First-principles data

r2SCAN+U gives Ba3Fe2HfO8 in P-3m1 an electron density of states mass of 9.7 m_e, an effective density of conduction states at 300 K of 7.5e+20 per cm³, a distance to the next conduction band of its spin of 0.00 eV, a hole mass of 6.4 m_e, a hole density of states mass of 12 m_e and an effective density of valence states at 300 K of 1e+21 per cm³.

DFT-r2SCAN predicts that CaNbIr in P4/nmm has a plasma frequency of 4.01 eV, a rms Fermi velocity of 4.62 ×10⁵ m/s, a resistivity times mean free path of 14.6 ×10⁻¹⁶ Ω m², a lowest plasma frequency of 1.95 eV, a highest plasma frequency of 4.72 eV and a resistivity times mean free path along best axis of 10.5 ×10⁻¹⁶ Ω m².

DFT-PBEsol predicts that Al3PSb2 in I-4m2 (at a pressure of 1.5 GPa) has a lowest optical phonon at the zone centre (negative if imaginary) of 54.75 cm⁻¹, a mean lattice thermal conductivity at 300 K of 21.35 W/(m K), a lattice thermal conductivity across the c axis at 300 K of 23.95 W/(m K) and a mean lattice thermal conductivity at 300 K with a single isotope of each element of 21.59 W/(m K).

r2SCAN+SOC gives MnRuIr6 in P-6m2 an orbital moments (spins along c, Mn) of 0.088 μB, an orbital moments (spins along c, Ru) of -0.001 μB, an orbital moments (spins along [210], Mn) of 0.078 μB and an orbital moments (spins along [210], Ru) of 0.009 μB.

DFT-r2SCAN predicts that neutral Vac_{In} in Ca3AuIn3Ge2 in P31m (supercell of 27 atoms) has a mean outward shift of the defect site's first shell of neighbours of -0.030 Å and a largest shift of a host atom of 0.171 Å.

DFT-r2SCAN gives Ba2MgPd3Sn4 in P-4m2 an interband ε2 (0.5 eV) of 54, an interband ε2 (0.75 eV) of 35, an interband ε2 (1 eV) of 29, an interband ε2 (1.25 eV) of 20, an interband ε2 (1.5 eV) of 16 and an interband ε2 (2 eV) of 9.3.

r2SCAN with HSE06 band edges predicts that Al_{Ga} in corundum-type Ga2O3 has a unpaired electrons (charge +1) of 1 and a unpaired electrons (charge 0) of 0.00.

DFT-HSE06 gives PuWN3 in Ama2 a calculated band gap of 0.94 eV.